Calculated properties

crystal & symmetry & functional & remark & result \\
\hline
MnCoPd2 & Fm-3m & DFT (r2SCAN) & - & cell volume (16 atoms) 229.0 Å³; volume per atom 14.31 Å³ \\
MgPtSn$_2$ & P2$_1$/m, #11 & DFT (r2SCAN) & - & unit cell volume (Z = 2) 171.3 Å³; volume per atom 21.41 Å³ \\
Al$_4$PSb$_3$ & Amm2, #38 & DFT-PBEsol & doubtful & volume of the conventional unit cell 430.5 Å³; number of formula units Z 2; volume per atom 26.90 Å³ \\
ordered CSi$_{0.5}$Ge$_{1.5}$ & Imm2, #44 & GFN1-xTB (tight binding) & - & volume of the unit cell (12 atoms) 193.0 Å³ \\
Pt$_7$Sb & Fm$\bar{3}$m, #225 & DFT-PBEsol & - & conventional cell volume 501.0 Å³; number of atoms in the cell 32; volume per atom 15.66 Å³ \\
Ni$_{12}$Pd$_4$B & Cmcm, #63 & DFT (r2SCAN) & - & unit cell volume (68 atoms) 777.9 Å³ \\
Pb$_2$BiO$_2$I$_3$ & P4mm, #99 & r²SCAN+rVV10 & - & volume of the conventional unit cell 221.0 Å³; number of atoms in the cell 8; volume per atom 27.62 Å³ \\
TaTe$_2$ & Pa$\bar{3}$, #205 & HSE06+D3(BJ) & - & unit cell volume 302.9 Å³; number of atoms in the cell 12 \\
Bi$_2$NiO$_6$ & P4$_2$/mnm, #136 & r²SCAN+U & - & unit cell volume (18 atoms) 227.0 Å³ \\
Ag & Fm$\bar{3}$m, #225 & vdW-DF & - & unit cell volume 76.86 Å³; number of atoms in the cell 4; volume per atom 19.21 Å³ \\
Lu$_2$Sn$_2$O$_7$ & Fd$\bar{3}$m, #227 & MACE-MPA-0 (machine-learned potential) & - & cell volume V (Z = 8) 1103 Å³; volume per atom 12.54 Å³ \\
Co$_8$Se$_3$S$_{13}$ & Pm, #6 & DFT (r2SCAN) & - & volume of the conventional unit cell 359.3 Å³; number of formula units Z 1; volume per atom 14.97 Å³ \\
Y$_8$Pt$_7$As$_5$ & P4/mmm, #123 & DFT (r2SCAN) & - & unit cell volume 434.0 Å³; number of formula units Z 1; volume per atom 21.70 Å³ \\
Au$_2$Ag$_6$Sb & Immm, #71 & DFT-PBEsol & - & cell volume (Z = 2) 317.1 Å³ \\
Si$_{11}$GeN$_{16}$ & P1, #1 & SevenNet-l3i5+D3(BJ) (machine-learned potential) & - & cell volume 297.5 Å³; number of formula units Z 1 \\
Zn$_4$SSe$_2$Te & P$\bar{4}$m2, #115 & DFT-PBEsol & - & conventional cell volume 183.0 Å³; number of formula units Z 1 \\
AuAgIn$_4$ & P4/mmm, #123 & r²SCAN+SOC & - & unit-cell volume 142.0 Å³; number of atoms in the cell 6; volume per atom 23.67 Å³ \\
ordered Si$_{0.5}$Sn$_{0.5}$ & P6$_3$mc, #186 & DFT-PBEsol & - & unit cell volume (12 atoms) 323.0 Å³ \\
CoAg$_3$ & Pmmm, #47 & EAM (force field) & - & cell volume 62.59 Å³; number of atoms in the cell 4; volume per atom 15.65 Å³ \\
CdHg2Te3 & Cc & MACE-MPA-0 (machine-learned potential) & - & volume of the unit cell 886.2 Å³; number of atoms in the cell 24 \\
fcc Li & - & PET-OMat-S (machine-learned potential) & - & cell volume V (4 atoms) 80.34 Å³ \\
Pb$_2$YAgTe$_4$ & Cmmm, #65 & r²SCAN+rVV10 & - & unit cell volume 505.0 Å³; number of formula units Z 2 \\
Ho$_2$ZnSb$_4$ & P$\bar{4}$m2, #115 & r²SCAN+rVV10 & - & conventional cell volume (7 atoms) 179.2 Å³ \\
CsNa2TaS4 & I-42m & DFT-PBEsol & - & cell volume 460.0 Å³; number of atoms in the cell 16; volume per atom 28.75 Å³ \\